{"formula": "TlSe-type In0.5Ga0.5Se", "xc": "r²SCAN+rVV10", "density of states at the Fermi level [per eV per atom]": 0.070}
{"formula": "BaNi2In", "sg": "P63/mmc, hexagonal", "xc": "r2SCAN", "density of states at the Fermi level [per eV per atom]": 0.69}
{"formula": "Y6N3SeS2", "sg": "C2/m, monoclinic", "xc": "r2SCAN", "density of states at the Fermi level [per eV per atom]": 0.33}
{"formula": "Y8RuPd2", "sg": "C2/m, monoclinic", "xc": "r2SCAN", "density of states at the Fermi level [per eV per atom]": 0.95}
{"formula": "CaNi4Zn", "sg": "F-43m", "xc": "r2SCAN", "density of states at the Fermi level [per eV per atom]": 1.00}
{"formula": "Ca2Ru2Si2C", "sg": "C2/m, monoclinic", "xc": "r2SCAN", "density of states at the Fermi level [per eV per atom]": 0.35}
{"formula": "Ta5Nb6Pd", "sg": "Immm, orthorhombic", "xc": "r2SCAN", "density of states at the Fermi level [per eV per atom]": 0.97}
{"formula": "Ag2PtIn", "sg": "P4/mmm, tetragonal", "xc": "r2SCAN", "density of states at the Fermi level [per eV per atom]": 0.34}